C12H17NO7 (space group C2); r2SCAN+rVV10 shifted to the HSE06 gap; RI at 589 nm (along b) 1.53; refractive index at 589 nm at 17° to the c axis 1.57; index of refraction at 48° to the a-axis for a wavelength of 589 nm 1.59